DFT results

Calculations on a neutral S(Cu) center in hexagonal CuKS (P6_3/mmc) (24-atom supercell, referenced to the pure elements) with r²SCAN yield a defect formation enthalpy ΔH_f of 1.07 eV. Calculations on a neutral V(Se) center in tetradymite-type Sb2SeTe2 (μ_Se at the Se-rich limit) with r2SCAN+rVV10 yield a defect formation enthalpy ΔH_f of 2.07 eV. Calculations on a neutral V(Pd) center (10-fold site) in orthorhombic Pb2Pd3Te2 (Pmmn) (28-atom supercell, referenced to the pure elements) with SevenNet-l3i5 (machine-learned potential) yield a defect formation enthalpy ΔH_f of 0.65 eV. With HSE, we obtain for a neutral V(O) center in orthorhombic indium orthoarsenate (Cmcm) (μ_O at the O-rich limit) a defect formation enthalpy ΔH_f of 2.22 eV. Calculations on a neutral V(P) center (site 3 of 3) in rhombohedral Ga6InP7 (R3) (28-atom supercell, referenced to the pure elements) with r2SCAN+D3(BJ)-ATM yield a defect formation enthalpy ΔH_f of 3.56 eV. With r2SCAN+D3(BJ)-ATM, we obtain for a neutral V(Sc) center in cubic In2NSc6 (Fm-3m) (36-atom supercell, referenced to the pure elements) a defect formation enthalpy ΔH_f of 1.68 eV. Calculations on a neutral V(Cd) center (site 1 of 2) in trigonal Cd2HgS6Zn3 (P3m1) (36-atom supercell, referenced to the pure elements) with GGA-PBEsol yield a defect formation enthalpy ΔH_f of 3.54 eV. Calculations on a neutral V(Ni) center in tetragonal Ni2Si2Sr (I4/mmm) (25-atom supercell, referenced to the pure elements) with SevenNet-0 (machine-learned potential) yield a defect formation enthalpy ΔH_f of 1.12 eV. With mBEEF, we obtain for a neutral V(S) center (next to 3 Cd and 1 Zn) in monoclinic ordered Cd0.6Zn0.4S0.4Te0.6 (Cm) (30-atom supercell, referenced to the pure elements) (remark: doubtful: it includes the strain energy of another functional's geometry) a defect formation enthalpy ΔH_f of 3.05 eV. Calculations on a neutral S interstitial in PtTiNb2S8 (P3m1) (36-atom cell, from the pure elements) with r2SCAN+D3(BJ) yield a defect formation enthalpy ΔH_f of 1.55 eV. Calculations on a neutral V(N) center (5-fold site) in monoclinic N2OZr2 (C2/m) (30-atom supercell, referenced to the pure elements) with MACE-MPA-0 (machine-learned potential) yield a defect formation enthalpy ΔH_f of 2.70 eV. Calculations on a neutral O interstitial in Y7Rh3 (P63mc) (40-atom cell, Y-rich) with SevenNet-0 (machine-learned potential) yield a defect formation enthalpy ΔH_f of -4.25 eV. Calculations on a neutral O vacancy in In2Ga4O9 (C2/m) (O-rich) with r²SCAN yield a defect formation enthalpy ΔH_f of 4.10 eV. Calculations on a neutral V(In) center in monoclinic In2STe2 (Cm) (35-atom supercell, referenced to the pure elements) with LDA (remark: doubtful: it includes the strain energy of another functional's geometry) yield a defect formation enthalpy ΔH_f of 2.94 eV. Calculations on a neutral V(Au) center in tetragonal Au2BaO2 (I4_1/amd) (30-atom supercell, referenced to the pure elements) with LDA (remark: doubtful: it includes the strain energy of another functional's geometry) yield a defect formation enthalpy ΔH_f of 0.56 eV. Calculations on a neutral Sc vacancy in Sc2Mg2Cu2AuZn (P-4m2) (Sc-rich) with r²SCAN yield a defect formation enthalpy ΔH_f of 2.03 eV. With TM, we obtain for a neutral Li(i) center in monoclinic Br3Hg2Te (P2_1/c) (24-atom supercell, referenced to the pure elements) (remark: doubtful: it includes the strain energy of another functional's geometry) a defect formation enthalpy ΔH_f of -1.49 eV. With WC, we obtain for a neutral V(La) center in tetragonal Cu3Ge4La2Mn (P-4m2) (30-atom supercell, referenced to the pure elements) (remark: doubtful: it includes the strain energy of another functional's geometry) a defect formation enthalpy ΔH_f of 4.96 eV. With r²SCAN, we obtain for a neutral I(i) center in rhombohedral potassium iododichloride (R-3m) (28-atom supercell, referenced to the pure elements) a defect formation enthalpy ΔH_f of 0.59 eV. With r²SCAN, we obtain for a neutral V(La) center in tetragonal CCoLa2Pd (P4/mmm) (30-atom supercell, referenced to the pure elements) a defect formation enthalpy ΔH_f of 2.91 eV. With HSE, we obtain for a neutral V(Na) center in rhombohedral Au3KNa2P2 (R-3m) (32-atom supercell, referenced to the pure elements) (remark: doubtful: it includes the strain energy of another functional's geometry) a defect formation enthalpy ΔH_f of 1.83 eV. Calculations on a neutral V(Al) center in hexagonal Al3Ga2SnSr5 (P-6m2) (33-atom supercell, referenced to the pure elements) with HSE (remark: doubtful: it includes the strain energy of another functional's geometry) yield a defect formation enthalpy ΔH_f of 1.56 eV. With optB88-vdW, we obtain for a neutral Ge vacancy in YMn2Ge2 (I4/mmm) (25-atom cell, from the pure elements) (remark: doubtful: it includes the strain energy of another functional's geometry) a defect formation enthalpy ΔH_f of 3.09 eV. With r2SCAN+U, we obtain for a neutral V(O) center in orthorhombic Li3Mn2O6Ta (Fddd) (μ_O at the O-rich limit) a defect formation enthalpy ΔH_f of 6.34 eV.